DFT results

WO3 (P6322)
functional: DFT (PBEsol)
cell volume: 95.48 Å³
number of formula units Z: 2
volume per atom: 11.94 Å³

In$_{4}$AlPAs$_{4}$ (Imm2)
functional: DFT (r2SCAN)
cell volume: 534.2 Å³
number of formula units Z: 2